Calculated properties

1. Zr(10-10) (P63/mmc)/Ba4As2O(001) (I4/mmm) interface: r2SCAN+rVV10 smallest cross-interface atomic separation 2.75 Å, interfacial dipole 1.57 eV
2. Ni5InAl2 in I4/mmm, (114) face, spin-unpolarized: r2SCAN WF 4.8 eV
3. Sc4MgSnC2 in P-6m2: r2SCAN interband imaginary permittivity ε″ at 0.5 eV 54, interband imaginary permittivity ε″ at 0.75 eV 46, interband imaginary permittivity ε″ at 1 eV 24, interband imaginary permittivity ε″ at 1.25 eV 20, interband imaginary permittivity ε″ at 1.5 eV 16, interband imaginary permittivity ε″ at 2 eV 13
4. SrSi7N10 in Pc: r2SCAN stiffness matrix element C11 306 GPa, stiffness matrix element C12 130 GPa, stiffness matrix element C13 82.7 GPa, stiffness matrix element C22 298 GPa, stiffness matrix element C23 67.3 GPa, stiffness matrix element C33 335 GPa
5. Y3Zn8 in Immm: r2SCAN K_0 77 GPa
6. HfBe2 in P6/mmm, (10-11) face: PBEsol γ_surf 2.1 J/m2
7. KNaBe2F6 in C2/c: HSE06 theoretical energy band gap 9.7 eV
8. Mg2CdZnS4 in I-42m: r2SCAN effective hole mass parallel to the ab plane 1.1 m0, hole effective mass along [001] 1.3 m0
9. AgAlSnS4 in I-4, +1.6% biaxial strain in the (001) plane: r2SCAN average volume per atom 24 Å3/atom
10. Li8In3 in R-3m: r2SCAN+rVV10 minimum ħω_p over polarizations 5.90 eV, median-to-maximum ratio of the plasma frequencies along the three principal axes 0.99, α_sol (flat surface) 25 %, light transmittance τ_v of a layer of thickness 10 nm under daylight illumination 72 %, plasmonic FOM (−Re ε/Im ε) at 633 nm 3.33, 633 nm reflectivity 84 %
11. TiNbPd8 in P4/m, pressure: 2 GPa: r2SCAN volumetric change -0.998 %
12. Sc3Y2Al2N7 in R3m: r2SCANh+SOC theoretical energy band gap 1.1 eV
13. C8H10BrN3O2 in Cc: r2SCAN+rVV10 n(N 2p) per atom summed over filled states 3.7, VBM-referenced center of mass of the occupied N 2p partial DOS -5.76 eV, n(Br 4p) per atom summed over filled states 5.7, VBM-referenced center of mass of the occupied Br 4p partial DOS -0.29 eV
14. Dy3CuGeSe7 in P63, V_{Se} defect, Wyckoff 6c, x = 0.09, y = 0.57, z = 0.75: HSE06 (remark: further charges may be stable; 4f levels left out) (2+/0) charge transition level above the VBM 0.64 eV, (2+/0) charge transition level below the CBM 1.39 eV
15. RbCsCaH4 in I4mm: r2SCAN minimum optical phonon frequency ω_min at the Γ point (imaginary modes negative) 53.79 cm-1, average high-frequency dielectric constant 2.907, isotropically averaged refractive index n(λ → ∞) 1.705, optical anisotropy Δn (n_e − n_o) -0.014
16. LaIrAuSn2 in P21/m: r2SCAN ρλ figure of merit along the worst transport axis 27.5 ×10⁻¹⁶ Ω m²
17. GeVF4 in Pmn21: HSE06 theoretical energy band gap 3.1 eV
18. Ti5Fe2AlC5 in P4/mmm, double counting: fixed, bands: pbesol, kelvin: 600: PBEsol+DMFT at 600 K with a fixed double counting magnetic-ion character at the poorer band edge in DMFT, set to 0 if gapless or if a wide band determines the gap 0.00 %
19. RhIr in C2/m: r2SCAN interband imaginary permittivity ε″ at 3 eV 25, interband imaginary permittivity ε″ at 5 eV 6.2
20. FeNi7 in Fm-3m, Ga_{i} defect: r2SCAN (remark: with one Fe atom pushed out of its site, with the framework broken) single-atom gallium binding energy in the host -3.64 eV
21. TaMnGaC in P63mc: r2SCAN C-site V_zz 0.89 ×10²¹ V/m², asymmetry parameter η of the C EFG tensor 0.00
22. Zr2CoGa2 in C2/m: r2SCAN stiffness matrix element C11 225 GPa, stiffness matrix element C12 86.3 GPa, stiffness matrix element C13 62.3 GPa, stiffness matrix element C22 176 GPa, stiffness matrix element C23 119 GPa, stiffness matrix element C33 192 GPa
23. Ta3B2 in P4/mbm, hole carriers: r2SCAN + spin-orbit coupling (remark: The undoped crystal's own electrons and holes change the coefficient by 10 μV/K or more up to 10²¹ per cm³ at 300 K, up to 10²¹ at 600 K and up to 10²¹ at 900 K, and the second set's often at heavier doping and lower temperature too. Those values hang on the overlap, and on giving electrons and holes the same relaxation time. r2SCAN can close a real gap) S (900 K, doping 1e+18 cm⁻³) 15 uV/K, S (900 K, doping 1e+19 cm⁻³) 15 uV/K, S (900 K, doping 1e+20 cm⁻³) 15 uV/K, S (900 K, doping 1e+21 cm⁻³) 13 uV/K
24. BiFe2PaO8 in I-4m2: HSE06 theoretical energy band gap 0.4 eV
25. Mg3Zr4Al in P4/mmm: HISS average volume per atom 21 Å3/atom
26. Mg2Zn5Te7 in Imm2: r2SCAN cell length a 4.383 Å, b-axis length 30.78 Å, lattice parameter c 6.229 Å
27. TlCuZrS3 in Cmcm: r2SCAN dν/dP of the highest-wavenumber mode 6.5 cm-1/GPa, Grüneisen parameter of the highest-frequency mode 0.82, minimum phonon Gruneisen parameter with a low-frequency cutoff of 50 cm-1 0.41, bulk modulus 43 GPa
28. CoNi4 in R-3m, (0001) face, terminated by Ni over Ni and Co: r2SCAN average surface stress (f_xx + f_yy)/2 (positive in tension) 2.3 N/m
29. C8H8N2O2S4Zn in P-1: r2SCAN+rVV10 average Bader charge of N -0.71 e, average Bader charge of H 0.08 e, average Bader charge of Zn 1.11 e, average Bader charge of C 0.06 e, average Bader charge of O -0.69 e, average Bader charge of S 0.14 e
30. MoN(11-20) (P63mc)/CuSe2(010) (Pnnm) interface: r2SCAN+rVV10 W_sep 2.18 J/m2, smallest cross-interface atomic separation 1.95 Å, contact potential difference V_CPD -0.861 eV
31. MnCuPo2 in P4/nmm: r2SCAN K_0 16 GPa
32. Ba3In2(PO4)4 in P21/c, electrons as charge carriers: r2SCAN + spin-orbit coupling peak τ-scaled power factor σS²/τ at room temperature 2.9 ×10¹⁰ W/(m K² s), peak τ-scaled power factor σS²/τ at 600 K 8.1 ×10¹⁰ W/(m K² s), peak τ-scaled power factor σS²/τ at 900 K 15 ×10¹⁰ W/(m K² s)